Simulation summary

Ba₂La₅As₃S₄ (R3̄m, rhombohedral) | r2SCAN | theoretical density: 5.35 g/cc | decomposition energy (negative if stable): 9 meV/atom | crystal binding energy relative to isolated atoms: 5.34 eV atom⁻¹ | density of states at the Fermi level: 0.28 per eV per atom
Fm-3m LiI(110) on I-42d ZnSnAs2(110), fit 2 | r2SCAN+rVV10 with HSE06 band edges | band offset VBM(LiI) − VBM(ZnSnAs₂): -1.53 eV | band offset CBM(LiI) − CBM(ZnSnAs₂): 2.79 eV
GaAl2B2P5 (R3m) | PBEsol | transverse sound velocity v_t of the polycrystalline aggregate: 4.552 km/s | Θ_D (elastic): 588.9 K
FeRuO4 (I41md) | r2SCAN+U shifted to the HSE06 gap | long-wavelength index of refraction: 3.06 | optical permittivity ε_opt: 9.35 | real part of the complex refractive index at 589 nm: 3.85 | long-wavelength Δn: 0.009 | birefringence value (Δn) at λ = 589 nm: 0.201 | photon energy hν at the 1 per micron onset of direct absorption: 1.83 eV
SrCd₂Sb₂ (P3̄m1, trigonal) | r2SCAN+rVV10 | average atomic basin volume of strontium from Bader analysis: 20.7 Å^3 | average atomic basin volume of cadmium from Bader analysis: 24.3 Å^3 | average atomic basin volume of antimony from Bader analysis: 40.9 Å^3
AgBi(SO₄)₂ (R3̄, rhombohedral), n-type conduction | r2SCAN + SOC | (S²σ/τ)_max at T = 300 K: 3.6 ×10¹⁰ W/(m K² s) | (S²σ/τ)_max at T = 600 K: 4.9 ×10¹⁰ W/(m K² s) | (S²σ/τ)_max at T = 900 K: 4.4 ×10¹⁰ W/(m K² s)
Fe₂Ni₂Ir (C2/m, monoclinic) | r2SCAN | V_zz(Fe): -1.39 ×10²¹ V/m² | V_zz(Ni): -1.70 ×10²¹ V/m² | asymmetry parameter of the electric field gradient at Ni: 0.62 | Ni quadrupolar coupling magnitude: 6.67 MHz | highest-frequency Ni NQR line: 3.55 MHz
Ge₃Te₂Cl₆ (P3̄, trigonal), wavelength: 555, thickness: 200 | PBEsol | b*: 16 | metric chroma (C*): 17 | flat-surface solar absorptance: 71 % | luminous transmittance in daylight (200 nm film): 4 % | energy width of the hyperbolic regime: 0.10 eV | variation of reflectance R with polarisation at 555 nm: 6 points
Fe₂NiGaN (P4/mmm, tetragonal) | r2SCAN | incompressibility: 179 GPa
BaAgIn₂ (Cmcm, orthorhombic) | r2SCAN | V_zz(Ba): 8.13 ×10²¹ V/m² | asymmetry parameter of the electric field gradient at Ba: 0.60 | Ba quadrupolar coupling magnitude: 46.4 MHz | highest-frequency Ba NQR line: 24.5 MHz | V_zz(Ag): 5.17 ×10²¹ V/m² | asymmetry parameter of the electric field gradient at Ag: 0.33
TlNiS (P4/nmm, tetragonal) | r2SCAN+rVV10 | E_f: -0.3 eV atom⁻¹
α-arsenic telluride (C2/m, monoclinic), Te monovacancy, 4i site at (0.47, 0, 0.71), under the growth conditions most favorable for the defect | r2SCAN+rVV10 with HSE06 band edges (remark: further charges may be stable) | formation energy (charge +2, Fermi level at VBM): 0.48 eV | formation energy (charge 0, Fermi level at VBM): 1.39 eV
Y2MgRhO6 (R3) | r2SCAN | separation of the two highest valence bands in the VBM spin channel: 0.09 eV
IrSbS (Pca2₁, orthorhombic), (010) surface plane, 18.1 Å thick film | r2SCAN+rVV10 | surface electron affinity χ: 4.6 eV
Tb3ReB7 (Cmcm) | r2SCAN | incompressibility: 175 GPa
CaAlO(BO₃) (Ccc2, orthorhombic) | r2SCAN | r.m.s. amplitude of vibration of boron parallel to the a axis at 298 K: 0.084 angstrom | rms vibrational amplitude of B in the b direction at 298 K: 0.092 angstrom | rms displacement of B along c at 298 K: 0.089 angstrom | r.m.s. amplitude of vibration of oxygen parallel to the a axis at 298 K: 0.103 angstrom | rms vibrational amplitude of O in the b direction at 298 K: 0.108 angstrom | rms displacement of O along c at 298 K: 0.093 angstrom
SrPtIn6 (P4/mmm), (100) surface, ending in SrPtIn2 over 4 In and, on the other side, ending in 4 In over SrPtIn2 | r2SCAN | averaged surface energy E_surf: 0.69 J m-2 | mean surface stress (f_xx + f_yy)/2 (tension positive): 1.4 N/m
La₂Au₁₅Sn₂ (R3̄m, rhombohedral) | r2SCAN | V_zz(La): 4.55 ×10²¹ V/m² | asymmetry parameter of the electric field gradient at La: 0.00 | La quadrupolar coupling magnitude: 22.6 MHz | highest-frequency La NQR line: 4.85 MHz | V_zz(Sn): -19.2 ×10²¹ V/m² | asymmetry parameter of the electric field gradient at Sn: 0.00
TaFe₉Al₂ (P4/mmm, tetragonal) | r2SCAN | lightness (L*): 82 | a*: 0.00 | CIELAB yellow-blue coordinate b*: 4 | CIELAB chroma C*: 4
TaPt₂S₃Se₃ (Cm, monoclinic) | HSE06+D3(BJ) | E_f: -0.6 eV atom⁻¹
Sr₂Pt₃AuPb₄ (P4̄m2, tetragonal) | PBEsol | volume per atom: 25 Å^3/atom
HfPdPt (I4mm, tetragonal) | r2SCAN | Pd quadrupolar coupling magnitude: 147 MHz | highest-frequency Pd NQR line: 44.2 MHz
Ba₂B₂O₅ (barium pyroborate) (P2₁/c, monoclinic) | r2SCAN | hole effective mass at 7° from [101]: 2.5 mₑ | hole effective mass at 5° from [101̄]: 9.3 mₑ | hole effective mass along the b axis: 22 mₑ
interface between a-Zn₀.₈Y₀.₂O₁.₁ and gallium nitride | r2SCAN with hybrid band edges (remark: a learned potential made the glass) | hole barrier height: 0.605 eV
double perovskite La₂ZnRhO₆, neutral Zn monovacancy, Zn-rich conditions | r2SCAN | formation energy before relaxation: 4.67 eV | change in net magnetic moment: 2 μB
IrZnIn₂ (P6₃/mmc, hexagonal) | r2SCAN | ⟨q_Bader⟩(Ir): -1.39 e | ⟨q_Bader⟩(Zn): 0.33 e | ⟨q_Bader⟩(In): 0.53 e
La₂Zn₃GaAl₄ (P4̄m2, tetragonal) | r2SCAN | bulk resistivity times mean free path along the axis where the product is largest: 47.8 ×10⁻¹⁶ Ω m²
BaGaF₅ (P2₁2₁2₁, orthorhombic), F self-interstitial, in the growth environment that most promotes this defect | r2SCAN with HSE06 band edges | formation energy (charge +1, Fermi level at VBM): 0.55 eV | formation energy (charge 0, Fermi level at VBM): 2.10 eV | formation energy (charge -1, Fermi level at VBM): 5.34 eV
Cs₄Bi₂O₅ (P2₁/m, monoclinic), (111̄) surface plane | r2SCAN+rVV10 | surface energy per unit area: 0.2 J m-2
Ga₃AlAs₄ (Cm, monoclinic) | PBEsol | electron effective mass m*: 0.05 mₑ
Ga₃Pt/a-SiO₂ | r2SCAN with HSE06 band edges (remark: a learned potential made the glass; doubtful) | hole barrier height: 4.91 eV
Ta₃V₂C₅ (C2/m, monoclinic), (100) surface plane, 8.9 Å thick film | PBEsol | density of states within about 0.2 eV of the Fermi energy: 0.382 states/eV per atom